Simulation summary

With AM05, we obtain for Mg2Y3Sn in No. 164 (under biaxial strain of +2.4% in the (0001) plane) an electronic density of states near the Fermi level (within about 0.2 eV) of 0.759 states/eV per atom.
With r2SCAN+rVV10, we obtain for a-As13Sb31Se56 (remark: a learned potential made the glass; its conductivities tend to be high) a Cahill-Pohl minimum thermal conductivity at 300 K of 0.26 W/m·K, a high-temperature k_min from the Cahill model of 0.27 W/m·K, a speed of sound (longitudinal) of 2.23 km/s and a transverse sound velocity vt of 1.21 km/s.
Calculations on MgZn11Al in C2/m with r2SCAN yield a shortest Zn–Zn distance of 2.54 Å, a dNN(Zn–Al) of 2.58 Å and a dNN(Mg–Zn) of 3.07 Å.
With r2SCAN, we obtain for YbCmO4 in No. 166 a density of states at the Fermi level of 0.69 per eV per atom.
With HSE06, we obtain for Ga2Si2O7 in No. 2 a theoretical VBM–CBM gap of 5.75 eV.
With r2SCAN, we obtain for the (21-30) surface of TbNiAl in P-62m (no spin) a specific surface energy of 1.52 J/m^2.
With r2SCAN+rVV10 with HSE06 band edges, we obtain for Pnma TaVO5(100) on P42/mnm SnO2(101) a barrier height for holes going from TaVO5 to SnO2 of 0.286 eV and a barrier height for electrons going from SnO2 to TaVO5 of 0.931 eV.
Calculations on BaLa2CoO5 in Immm with r2SCAN+U yield an electron effective mass of 0.92 m0.